First-principles data

Cd2Al5 (space group #139) by PET-OMat-S (machine-learned potential) -> unit-cell volume (14 atoms) 260.8 Å³, volume per atom 18.63 Å³
LiPF6 (space group R-3) by PBE+D4 -> unit-cell volume (hexagonal axes, 24 atoms) 264.8 Å³, volume per atom 11.03 Å³
Sc4Ni6Sn3Ge (space group #6) by BEEF-vdW -> unit-cell volume 235.0 Å³, number of atoms in the cell 14
TaMo2CN2 (space group #187) by r2SCAN -> cell volume V 62.31 Å³, number of atoms in the cell 6, volume per atom 10.39 Å³
CdSrHg2 (space group #225) by PBE+rVV10L -> cell volume (16 atoms) 423.0 Å³, volume per atom 26.44 Å³
CaMo6S8 (space group #148) by r2SCAN -> volume of the unit cell (hexagonal axes) 838.8 Å³, number of formula units Z 3
Hg8S6TeSe (space group #6) by r2SCAN -> unit cell volume (16 atoms) 442.8 Å³
wurtzite gallium phosphide (space group #186) by BLYP+D3 -> volume of the unit cell (4 atoms) 85.93 Å³